Simulation summary

Formula, Space group, Method, Heat capacity at constant volume (50 K) [J/(mol K)], Heat capacity at constant volume (100 K) [J/(mol K)], Heat capacity at constant volume (200 K) [J/(mol K)], Heat capacity at constant volume (298 K) [J/(mol K)], Heat capacity at constant volume (600 K) [J/(mol K)], Heat capacity at constant volume (1000 K) [J/(mol K)]
cadmium tin phosphide chalcopyrite (CdSnP2), -, r²SCAN+rVV10, 30.8, 54.4, 81.2, 90.4, 97.2, 98.8
Zn2GaO2N, "Cmc2_1, no. 36", r²SCAN, 19.2, 49.8, 91.8, 115.2, 139.2, 145.8
Li5TaO5, "C2/m, no. 12", r²SCAN, 16, 60, 153, 202, 252, 266
BaSrMgTeO6, "F-43m, no. 216", r²SCAN, 38, 92, 161, 197, 233, 243
CaP4O11, "P2_1/c, no. 14", r²SCAN, 46, 104, 192, 248, 334, 371
CuHg2GaTe4, "I-42m, no. 121", r²SCAN+rVV10, 102.4, 159.2, 188.0, 194.4, 198.4, 199.2
Zr5Sn4, "P6_3/mcm, no. 193", r²SCAN, 73.8, 157.5, 203.4, 215.1, 222.3, 223.2
Ba5O(PO4)3, "P6_3/m, no. 176", r²SCAN, 118, 220, 323, 384, 470, 502
AgCuHgSiS4, I-4, r²SCAN, 64.8, 110.4, 160.0, 178.4, 193.6, 197.6
Zn2SnSiP4, "I-4, no. 82", r²SCAN, 39.2, 88.0, 148.8, 172.8, 192.0, 196.8
CsBiNb2O7, "Pmc2_1, no. 26", r²SCAN, 56, 113, 184, 219, 256, 267
InSbS4, Imma, r²SCAN, 33.6, 78.6, 123.0, 136.2, 146.4, 148.2
SrCuAs, "P6_3/mmc, no. 194", r²SCAN, 27.9, 55.2, 69.0, 72.0, 74.1, 74.7
BeSe, P42/mnm, r²SCAN, 8.0, 18.8, 32.6, 40.0, 47.0, 48.8
BiIn2Se4, P4/nnc, r²SCAN+rVV10, 79.1, 131.6, 161.0, 168.0, 172.9, 174.3
nickelaustinite CaNi(AsO4)(OH), -, r²SCAN+U, 19.8, 63.0, 121.5, 153.9, 194.4, 208.8
TiSnGeO6, P-31c, r²SCAN, 13.5, 49.5, 118.8, 161.1, 204.3, 216.9
MgVO2, "Fd-3m, no. 227", r²SCAN+U, 3.2, 20.0, 56.8, 75.6, 92.8, 97.2
La6NbO12, R-3, r²SCAN, 87, 207, 350, 407, 456, 467
AgMoO3F, "P2_1/m, no. 11", r²SCAN, 33.0, 65.4, 101.4, 118.8, 139.2, 145.8
Sr3Al2N4, "Pnna, no. 52", r²SCAN, 35.1, 81.0, 140.4, 173.7, 208.8, 218.7
Zn2Mn(PO4)2, "P2_1/c, no. 14", r²SCAN+U, 42, 101, 177, 221, 285, 308
Ba4Ti3O10, "Fmm2, no. 42", r²SCAN, 63, 160, 289, 347, 401, 415
NiMnFeS3, "P2_1/m, no. 11", r²SCAN+rVV10, 30.6, 76.8, 121.8, 135.6, 145.8, 148.2
Bi12NiO20, "C2, no. 5", r²SCAN+U, 224, 403, 604, 700, 785, 808
pseudo-hollandite RbCr5Se8, -, r²SCAN, 99, 218, 305, 328, 343, 347
MoSBr, "F-43m, no. 216", r²SCAN, 15.6, 36.9, 58.2, 66.0, 72.3, 73.8
AgScSe2, P212121, r²SCAN, 41.2, 73.2, 91.6, 96.0, 98.8, 99.6
LiGdO2, "Pnma, no. 62", r²SCAN, 12.4, 32.4, 64.4, 79.6, 94.0, 97.6
BeSnN2, "Pna2_1, no. 33", r²SCAN, 7.2, 19.2, 44.4, 64.4, 88.4, 95.2
Al3O3N, Pnma, r²SCAN, 2.1, 19.6, 72.8, 109.9, 153.3, 166.6
KC3O5N4H, "P-1, no. 2", r²SCAN, 59, 101, 146, 182, 263, 308